First-principles data

| Formula | Symmetry | Theory | Cell volume V [Å³] | Number of atoms in the cell |
|---|---|---|---|---|
| AuGeLa | P-6m2, hexagonal | PET-OMat-S (machine-learned potential) | 72.96 | 3 |